Hg3AsS4Cl in P63mc | r2SCAN+rVV10 | highest phonon frequency: 384 cm-1 | mean phonon frequency: 163 cm-1 | Debye temperature of the mean phonon frequency: 313 K | widest phonon gap: 41 cm-1 | zero point energy: 30.3 meV/atom | isochoric specific heat at 298 K: 0.249 J/(g K)
Na4HgP2 in R-3m | r2SCAN+rVV10 | highest phonon frequency: 377 cm-1 | highest longitudinal phonon frequency at gamma: 377 cm-1 | mean phonon frequency: 158 cm-1 | Debye temperature of the mean phonon frequency: 303 K | widest phonon gap: 76 cm-1 | zero point energy: 29.3 meV/atom
ZnMn3Cr8S16 in R3m | r2SCAN | highest phonon frequency: 389 cm-1 | mean phonon frequency: 247 cm-1 | Debye temperature of the mean phonon frequency: 473 K | widest phonon gap: 0 cm-1 | zero point energy: 45.9 meV/atom | isochoric specific heat at 298 K: 0.530 J/(g K)
Ba2Ag2SeSF2 in P4mm | r2SCAN | highest phonon frequency: 345 cm-1 | highest longitudinal phonon frequency at gamma: 345 cm-1 | mean phonon frequency: 137 cm-1 | Debye temperature of the mean phonon frequency: 262 K | widest phonon gap: 0 cm-1 | zero point energy: 25.4 meV/atom
Ba6SeS5 in C2/m | r2SCAN+rVV10 | highest phonon frequency: 250 cm-1 | highest longitudinal phonon frequency at gamma: 250 cm-1 | mean phonon frequency: 127 cm-1 | Debye temperature of the mean phonon frequency: 244 K | widest phonon gap: 19 cm-1 | zero point energy: 23.6 meV/atom
K2GeF6 (potassium fluorogermanate) in P-3m1 | r2SCAN | highest phonon frequency: 646 cm-1 | highest longitudinal phonon frequency at gamma: 646 cm-1 | mean phonon frequency: 271 cm-1 | Debye temperature of the mean phonon frequency: 520 K | widest phonon gap: 86 cm-1 | zero point energy: 50.4 meV/atom
BaFeTeO6 in P312 | r2SCAN+U (remark: Force constants that were fitted to randomly displaced supercells do give a clearly imaginary mode, which these waves may have missed) | highest phonon frequency: 715 cm-1 | highest longitudinal phonon frequency at gamma: 714 cm-1 | mean phonon frequency: 357 cm-1 | Debye temperature of the mean phonon frequency: 685 K | widest phonon gap: 17 cm-1 | zero point energy: 66.4 meV/atom
CsVF4 in P2/c | r2SCAN+U | highest phonon frequency: 662 cm-1 | highest longitudinal phonon frequency at gamma: 653 cm-1 | mean phonon frequency: 250 cm-1 | Debye temperature of the mean phonon frequency: 479 K | widest phonon gap: 28 cm-1 | zero point energy: 46.5 meV/atom
CoNi3Si8 in Pm-3m | r2SCAN | highest phonon frequency: 446 cm-1 | mean phonon frequency: 299 cm-1 | Debye temperature of the mean phonon frequency: 574 K | widest phonon gap: 0 cm-1 | zero point energy: 55.7 meV/atom | isochoric specific heat at 298 K: 0.543 J/(g K)
Ag2GeO3 (silver metagermanate) in P212121 | r2SCAN | highest phonon frequency: 815 cm-1 | highest longitudinal phonon frequency at gamma: 815 cm-1 | mean phonon frequency: 298 cm-1 | Debye temperature of the mean phonon frequency: 572 K | widest phonon gap: 158 cm-1 | zero point energy: 55.5 meV/atom
ZnFeF4 in Cmmm | r2SCAN+U | highest phonon frequency: 532 cm-1 | highest longitudinal phonon frequency at gamma: 529 cm-1 | mean phonon frequency: 257 cm-1 | Debye temperature of the mean phonon frequency: 492 K | widest phonon gap: 0 cm-1 | zero point energy: 47.7 meV/atom
MgV5O12 in P1 | r2SCAN+U | highest phonon frequency: 1014 cm-1 | highest longitudinal phonon frequency at gamma: 1007 cm-1 | mean phonon frequency: 399 cm-1 | Debye temperature of the mean phonon frequency: 765 K | widest phonon gap: 63 cm-1 | zero point energy: 74.1 meV/atom
Cu2NiO2 in C2/c | r2SCAN+U | highest phonon frequency: 679 cm-1 | highest longitudinal phonon frequency at gamma: 674 cm-1 | mean phonon frequency: 297 cm-1 | Debye temperature of the mean phonon frequency: 570 K | widest phonon gap: 33 cm-1 | zero point energy: 55.2 meV/atom
rhombohedral Cr2Se3 in R-3 | r2SCAN (remark: may be too low, without LO-TO splitting) | highest phonon frequency: 287 cm-1
SrCa3Ti4O12 in Pm | r2SCAN | highest phonon frequency: 821 cm-1 | highest longitudinal phonon frequency at gamma: 820 cm-1 | mean phonon frequency: 339 cm-1 | Debye temperature of the mean phonon frequency: 650 K | widest phonon gap: 170 cm-1 | zero point energy: 63.0 meV/atom
CsKNi(CN)4 in C2/c | r2SCAN | highest phonon frequency: 2194 cm-1 | mean phonon frequency: 474 cm-1 | Debye temperature of the mean phonon frequency: 909 K | widest phonon gap: 1585 cm-1 | zero point energy: 88.2 meV/atom | isochoric specific heat at 298 K: 0.620 J/(g K)
Ba2MgF6 in P-3m1 | r2SCAN | highest phonon frequency: 524 cm-1 | highest longitudinal phonon frequency at gamma: 524 cm-1 | mean phonon frequency: 232 cm-1 | Debye temperature of the mean phonon frequency: 445 K | widest phonon gap: 25 cm-1 | zero point energy: 43.2 meV/atom
perovskite gadolinium manganite | r2SCAN+U | highest phonon frequency: 654 cm-1 | highest longitudinal phonon frequency at gamma: 654 cm-1 | mean phonon frequency: 326 cm-1 | Debye temperature of the mean phonon frequency: 626 K | widest phonon gap: 0 cm-1 | zero point energy: 60.6 meV/atom [expt.: Debye temperature = 474 K (calorimetric, approximate, from low-temperature specific heat)]
stannite Cu2ZnSiTe4 | r2SCAN+rVV10 | highest phonon frequency: 358 cm-1 | highest longitudinal phonon frequency at gamma: 358 cm-1 | mean phonon frequency: 149 cm-1 | Debye temperature of the mean phonon frequency: 286 K | widest phonon gap: 135 cm-1 | zero point energy: 27.7 meV/atom
MgHfNi2Bi2 in I-42d | r2SCAN (remark: may be too low, without LO-TO splitting) | highest phonon frequency: 243 cm-1
InGeS3 in C2/m | r2SCAN+rVV10 | highest phonon frequency: 425 cm-1 | mean phonon frequency: 207 cm-1 | Debye temperature of the mean phonon frequency: 398 K | widest phonon gap: 21 cm-1 | zero point energy: 38.6 meV/atom | isochoric specific heat at 298 K: 0.397 J/(g K)
Sr5Al2As6 in Pbam | r2SCAN+rVV10 | highest phonon frequency: 351 cm-1 | mean phonon frequency: 150 cm-1 | Debye temperature of the mean phonon frequency: 288 K | widest phonon gap: 30 cm-1 | zero point energy: 27.9 meV/atom | isochoric specific heat at 298 K: 0.327 J/(g K)
Tl3Sc3PaS8 in R-3m | r2SCAN+rVV10 (remark: may be too low, without LO-TO splitting) | highest phonon frequency: 341 cm-1
α-beryllium nitride | r2SCAN | highest phonon frequency: 1070 cm-1 | highest longitudinal phonon frequency at gamma: 1070 cm-1 | mean phonon frequency: 635 cm-1 | Debye temperature of the mean phonon frequency: 1218 K | widest phonon gap: 28 cm-1 | zero point energy: 118.1 meV/atom
Sr6P3N in R-3 | r2SCAN+rVV10 | highest phonon frequency: 368 cm-1 | highest longitudinal phonon frequency at gamma: 368 cm-1 | mean phonon frequency: 162 cm-1 | Debye temperature of the mean phonon frequency: 310 K | widest phonon gap: 22 cm-1 | zero point energy: 30.1 meV/atom
PdAuF4 in C2/c | r2SCAN (remark: has imaginary modes; may be too low, without LO-TO splitting) | highest phonon frequency: 522 cm-1
YbHg3 in P63/mmc | r2SCAN | highest phonon frequency: 104 cm-1 | mean phonon frequency: 59 cm-1 | Debye temperature of the mean phonon frequency: 112 K | widest phonon gap: 0 cm-1 | zero point energy: 10.9 meV/atom | isochoric specific heat at 298 K: 0.128 J/(g K)
Al2SbO6 in P42/mnm | r2SCAN (remark: may be too low, without LO-TO splitting) | highest phonon frequency: 790 cm-1
In2HfO5 in Pnma | r2SCAN | highest phonon frequency: 921 cm-1 | mean phonon frequency: 323 cm-1 | Debye temperature of the mean phonon frequency: 620 K | widest phonon gap: 36 cm-1 | zero point energy: 60.1 meV/atom | isochoric specific heat at 298 K: 0.325 J/(g K)
Cs4PaO2(CO3)3 in C2/c | r2SCAN (remark: may be too low, without LO-TO splitting) | highest phonon frequency: 1519 cm-1
PtP2O7 (platinum pyrophosphate) in P21/c | r2SCAN | highest phonon frequency: 1204 cm-1 | mean phonon frequency: 529 cm-1 | Debye temperature of the mean phonon frequency: 1015 K | widest phonon gap: 156 cm-1 | zero point energy: 98.4 meV/atom | isochoric specific heat at 298 K: 0.417 J/(g K)
davanite (K2TiSi6O15) | r2SCAN | highest phonon frequency: 1218 cm-1 | highest longitudinal phonon frequency at gamma: 1216 cm-1